DFT results

DFT-PBE gives yttrium niobate (I4̄m2) a conventional cell volume (Z = 2) of 181.0 Å³. SevenNet-l3i5+D3(BJ) (machine-learned potential) predicts that AgGaSeS (I2₁2₁2₁) has a conventional cell volume of 366.8 Å³, a number of formula units Z of 4 and a volume per atom of 22.93 Å³. r2SCAN+rVV10 predicts that BaGaBi2 (C2/c) has a conventional cell volume of 521.0 Å³ and a number of atoms in the cell of 16. GFN1-xTB (tight binding) predicts that Ga₅PAs₃Sb (R3m) has a conventional cell volume (hexagonal axes) of 740.2 Å³, a number of atoms in the cell of 30 and a volume per atom of 24.67 Å³. r2SCAN+rVV10 gives intermetallic Pt₂Ga₂Al (P3̄m1) a conventional cell volume of 80.05 Å³ and a number of atoms in the cell of 5. DFT-r2SCAN predicts that the scandium tin oxide Sc₃SnO₂ (P6₃/mmc) has a conventional cell volume (12 atoms) of 176.4 Å³. DFT-r2SCAN predicts that intermetallic LaZnSn (P6₃/mmc) has a conventional cell volume of 158.3 Å³, a number of formula units Z of 2 and a volume per atom of 26.39 Å³. PET-OMat-S (machine-learned potential) gives the tantalum copper germanide TaCuGe (P6₃/mmc) a conventional cell volume (Z = 2) of 89.85 Å³ and a volume per atom of 14.97 Å³.